Calculated properties

Compound, Space group, Method, Result
monoclinic lithium metaborate, -, r2SCAN+rVV10, unit cell volume 142.9 Å³; number of atoms in the cell 16
Al₄Co₃Ru, P4/mmm, DFT-LDA, unit cell volume (8 atoms) 91.63 Å³
TiZr₂HfSe₈, P-4m2, DFT (PBE), unit cell volume 282.5 Å³; number of formula units Z 1
AlSiCN, P3m1, r2SCAN meta-GGA, unit cell volume 41.49 Å³; number of atoms in the cell 4